* NaSr4B3N6 (space group Im-3m, cubic), 300 K: r2SCAN meta-GGA median phonon MFP for thermal transport 14 nm, v_median of heat-carrying phonons 2.9 km/s, median lifetime of heat-carrying phonons 5.4 ps
* LiSrSb (space group Pnma, orthorhombic), 600 K: r²SCAN+rVV10 median phonon MFP for thermal transport 12 nm, v_median of heat-carrying phonons 2.0 km/s, median lifetime of heat-carrying phonons 6.0 ps
* CdZn3Se4 (space group P-43m), at 300 K: r2SCAN meta-GGA median phonon MFP for thermal transport 120 nm, v_median of heat-carrying phonons 2.2 km/s, median lifetime of heat-carrying phonons 55 ps
* tetragonal BiOI (space group P4/nmm, tetragonal), 300 K: r²SCAN+rVV10 median phonon MFP for thermal transport 17 nm, v_median of heat-carrying phonons 1.7 km/s, median lifetime of heat-carrying phonons 10 ps
* WTeSe (space group P-3m1), at 300 K: r²SCAN+rVV10 median phonon MFP for thermal transport 120 nm, v_median of heat-carrying phonons 2.3 km/s, median lifetime of heat-carrying phonons 48 ps
* Ca2HfSnN4 (space group P2/m), at 300 K: r2SCAN meta-GGA median phonon MFP for thermal transport 24 nm, v_median of heat-carrying phonons 3.5 km/s, median lifetime of heat-carrying phonons 7.1 ps
* Nb2PdSe2S4 (space group C2/m, monoclinic), 300 K: r²SCAN+rVV10 median phonon MFP for thermal transport 88 nm, v_median of heat-carrying phonons 2.8 km/s, median lifetime of heat-carrying phonons 29 ps
* pyrochlore Pt2In2O7, 600 K: r2SCAN meta-GGA median phonon MFP for thermal transport 58 nm, v_median of heat-carrying phonons 3.3 km/s, median lifetime of heat-carrying phonons 19 ps
* CuVF6 (space group P-1, triclinic), 300 K: r2SCAN meta-GGA median phonon MFP for thermal transport 12 nm, v_median of heat-carrying phonons 2.7 km/s, median lifetime of heat-carrying phonons 4.1 ps
* Sr3AlP3 (space group Cmce, orthorhombic), 600 K: r²SCAN+rVV10 median phonon MFP for thermal transport 25 nm, v_median of heat-carrying phonons 2.6 km/s, median lifetime of heat-carrying phonons 8.8 ps
* stannite Cu2ZnSiSe4, 600 K: r2SCAN meta-GGA median phonon MFP for thermal transport 75 nm, v_median of heat-carrying phonons 2.4 km/s, median lifetime of heat-carrying phonons 22 ps
* ZnBeGe2N4 (space group I-4, tetragonal), 600 K: r2SCAN meta-GGA median phonon MFP for thermal transport 62 nm, v_median of heat-carrying phonons 4.1 km/s, median lifetime of heat-carrying phonons 14 ps
* SrCaMgAsP (space group Cmc21, orthorhombic), 600 K: r²SCAN+rVV10 median phonon MFP for thermal transport 16 nm, v_median of heat-carrying phonons 2.7 km/s, median lifetime of heat-carrying phonons 5.4 ps
* SrMg3(P2O7)2 (space group P21/c, monoclinic), 600 K: r2SCAN meta-GGA median phonon MFP for thermal transport 15 nm, v_median of heat-carrying phonons 3.5 km/s, median lifetime of heat-carrying phonons 3.2 ps
* Li4OsH6 (space group R-3c, rhombohedral), 300 K: r2SCAN meta-GGA median phonon MFP for thermal transport 18 nm, v_median of heat-carrying phonons 2.6 km/s, median lifetime of heat-carrying phonons 7.2 ps
* NiP2O6 (space group C2/c, monoclinic), 300 K: r²SCAN+U median phonon MFP for thermal transport 22 nm, v_median of heat-carrying phonons 3.6 km/s, median lifetime of heat-carrying phonons 6.3 ps
* MnAl2TeO8 (space group Cmmm, orthorhombic), 600 K: r²SCAN+U median phonon MFP for thermal transport 28 nm, v_median of heat-carrying phonons 4.5 km/s, median lifetime of heat-carrying phonons 5.2 ps
* Y2CSe (space group R3m), at 600 K: r2SCAN meta-GGA median phonon MFP for thermal transport 12 nm, v_median of heat-carrying phonons 3.0 km/s, median lifetime of heat-carrying phonons 4.0 ps
* Ca3BiAs (space group Pmmn), at 300 K: r²SCAN+rVV10 median phonon MFP for thermal transport 4.6 nm, v_median of heat-carrying phonons 1.7 km/s, median lifetime of heat-carrying phonons 3.8 ps
* CaAl2S4 (space group Fddd, orthorhombic), 300 K: r2SCAN meta-GGA median phonon MFP for thermal transport 22 nm, v_median of heat-carrying phonons 3.2 km/s, median lifetime of heat-carrying phonons 6.1 ps
* PbGa2O4 (space group Ama2, orthorhombic), 300 K: r2SCAN meta-GGA median phonon MFP for thermal transport 4.0 nm, v_median of heat-carrying phonons 1.8 km/s, median lifetime of heat-carrying phonons 2.6 ps
* Al2CO (space group I-42d, tetragonal), 600 K: r2SCAN meta-GGA median phonon MFP for thermal transport 15 nm, v_median of heat-carrying phonons 5.4 km/s, median lifetime of heat-carrying phonons 2.6 ps
* AlCrSbO6 (space group P42nm, tetragonal), 600 K: r²SCAN+U median phonon MFP for thermal transport 20 nm, v_median of heat-carrying phonons 4.2 km/s, median lifetime of heat-carrying phonons 4.2 ps
* SnP2O7 (space group P-1, triclinic), 300 K: r2SCAN meta-GGA median phonon MFP for thermal transport 15 nm, v_median of heat-carrying phonons 3.1 km/s, median lifetime of heat-carrying phonons 4.8 ps